PET-OMat-S (machine-learned potential) gives cubic CaRuO3 in Pm-3m a unit cell volume of 60.02 Å³ and a number of atoms in the cell of 5.
r2SCAN+rVV10 predicts that the Ca-Rh-Bi compound Ca3RhBi3 in Pmn21 has a volume of the unit cell of 1985 Å³ and a number of formula units Z of 10.
LDA predicts that the indium gallium antimonide In3GaSb4 in P-43m has a unit-cell volume (8 atoms) of 258.9 Å³.
PET-MAD-S 1.6+D3(BJ) (machine-learned potential) predicts that the lanthanum arsenide LaAs2 in P21/c has a unit cell volume (12 atoms) of 299.8 Å³ and a volume per atom of 24.98 Å³.
r2SCAN+U predicts that Ca3CmTi4O12 in Pm has a unit-cell volume (20 atoms) of 227.6 Å³.
LDA+U gives the lithium copper oxide LiCuO in I4/mmm a unit cell volume (Z = 8) of 259.7 Å³.
r2SCAN+rVV10 predicts that the rubidium antimonide RbSb in P21/c has a conventional cell volume of 665.0 Å³ and a number of formula units Z of 8.
LDA gives half-Heusler MgPdSb in F-43m a unit cell volume of 239.0 Å³ and a number of atoms in the cell of 12.
PET-OMat-S (machine-learned potential) gives Ag3 Ge1 La3 Si2 in P-62m a unit cell volume of 210.1 Å³ and a number of formula units Z of 1.
HSE06 gives the U-Nb compound U2Nb in P6/mmm a volume of the unit cell of 56.17 Å³ and a number of formula units Z of 1.
rSCAN gives GaVO4 in Cmmm a unit cell volume (12 atoms) of 117.9 Å³.
HSE06 gives the lithium cadmium aluminum telluride LiCd2AlTe4 in I-42m a unit-cell volume (16 atoms) of 521.8 Å³.
GGA-PBEsol gives orthorhombic CaZrO3 a cell volume of 254.3 Å³, a number of formula units Z of 4 and a volume per atom of 12.71 Å³.
r²SCAN predicts that Ba2Mg14Pt8Cu21 in R-3m has a volume of the conventional unit cell (hexagonal axes, 135 atoms) of 2192 Å³ and a volume per atom of 16.24 Å³.
r²SCAN predicts that the iron cobalt germanide Fe8Co11Ge4 in P-42m has a volume of the unit cell (Z = 1) of 272.1 Å³.
r²SCAN predicts that the Zr-Ni-Pd compound Zr7Ni4Pd21 in P63/mmc has a cell volume V of 987.5 Å³ and a number of atoms in the cell of 64.